Task: estimate the LDA result for trigonal CdHgZnS3 (P3m1).
Answer: volume of the unit cell (Z = 1) 133.8 Å³

Q: What does MACE-MPA-0 (machine-learned potential) give for AgTlI2 (I4/mcm)?
A: The volume of the unit cell (16 atoms) is 577.1 Å³.

Task: estimate the r2SCAN result for monoclinic Ni4GeAs (P21/m).
Answer: volume of the unit cell 145.4 Å³ and number of formula units Z 2

Q: What does PBEsol give for La4Zr3ScBi2Sb2 (C2)?
A: The volume of the unit cell (Z = 2) is 667.5 Å³.